Within PBEsol, hexagonal MnZn$_{3}$ (space group P6$_{3}$/mmc) is found to have a magnetic moment per formula unit of 2.90 μB.